Computed values

| Formula | Symmetry | System | Method | Remark | net magnetic moment μ [μB per atom] | experiment |
|---|---|---|---|---|---|---|
| Li3HfV2Se6 | C2/m | - | r2SCAN | - | 0.0 | - |
| monoclinic Ti3N2 | C2/m, #12 | - | r2SCAN | - | 0.0 | - |
| (1 1 0) tetragonal Fe2CoPtNi2 surface | P4mm, #99 | 7.3 Å film | HSE06 | - | 1.7 | - |
| trigonal CoSb2O6 | P321, #150 | - | r2SCAN+U | - | 0.1 | - |
| monoclinic OF | C2/c, #15 | - | r2SCAN+rVV10 | - | 0.0 | - |
| cubic ordered TiGa0.5Al0.5 | Fm-3m, #225 | on the lattice of Sc2GaAl | LDA | - | 0.0 | - |
| orthorhombic BaCu2O3 | Cmmm, #65 | - | r2SCAN | - | 0.0 | - |
| Ag2Be17S18 | P-421m | - | r2SCAN | - | 0.0 | - |
| hexagonal TiRhAl | P6_3/mmc, #194 | - | r2SCAN | - | 0.0 | - |
| O3-type NaCrS2 | R-3m | - | r2SCAN | - | 0.8 | - |
| cubic Sr2LuFeO6 | Fm-3m, #225 | - | PBEsol | not the ground state | 0.3 | - |
| monoclinic V(PO4)F | C2/c, #15 | - | HSE06 | - | 0.1 | - |
| Ca6AgAl2 | Immm | - | r2SCAN | - | 0.0 | - |
| orthorhombic Ti4Mn2Ge5 | Ibam, #72 | - | r2SCAN | - | 0.0 | - |
| ScTaOs2 | Fm-3m | - | r2SCAN | - | 0.0 | - |
| cubic TiFe2Ga | Fm-3m, #225 | - | LDA | - | 0.2 | - |
| tetragonal Ru6SiSb | P4/mmm, #123 | - | r2SCAN | doubtful: it relaxed to a cell whose proportions differ from the given one's by over 8% | 0.6 | - |
| CoCu3 | C2/m | (010) surface, 4.9 Å film | HISS | - | 0.5 | - |
| Ti2C | Fd-3m | - | r2SCAN | - | 0.0 | - |
| orthorhombic Y2Ni3B6 | Cmmm, #65 | - | r2SCAN | - | 0.1 | - |
| hcp Ni | - | -3% biaxial strain in the (10-10) plane | LDA | - | 0.6 | unstrained Ni (Fm-3m): saturation moment per atom 0.606 μB (extrapolated to 0 K) |
| orthorhombic GeTeS4 | Pbca, #61 | - | r2SCAN+rVV10 | - | 0.0 | - |
| (0 1 0) monoclinic Gd2Si2O7 surface | P2_1/c, #14 | 11.0 Å film | r2SCAN | - | 1.3 | - |
| rhombohedral Ca2Rh3In | R-3m, #166 | - | r2SCAN | - | 0.0 | - |
| L21 MnCu2Al | - | - | vdW-DF-C09 | - | 0.8 | saturation moment per atom 1.03 μB (Heusler, 0 K) |
| rhombohedral BiFeO3 | R3c, #161 | - | r2SCAN | - | 0.0 | BiFeO3 (perovskite): saturation moment per atom 0.01 μB (in a saturating field, 5 K, weak ferromagnetism of canted antiferromagnet, epitaxial film, SQUID magnetometry) |
| hexagonal FeB4 | P6_3/mmc, #194 | - | r2SCAN | - | 0.2 | - |
| trigonal ReWSe2Te2 | P3m1, #156 | - | LDA+SOC | - | 0.0 | - |
| Be2SiC2 | P-4m2 | - | r2SCAN | - | 0.0 | - |
| trigonal Ba2GeO3 | P-3, #147 | - | r2SCAN | - | 0.0 | - |
| Mg4VO5 | I4/m | - | r2SCAN | - | 0.0 | - |
| orthorhombic Mn3Al5 | Cmmm, #65 | - | r2SCAN | - | 0.0 | - |